DFT results

Formula & Space group & Functional & Sommerfeld constant [mJ/(mol K²)] \\
\hline
Ni$_5$CuSb$_2$ & No. 166 & PBEsol+DMFT & 14.424 \\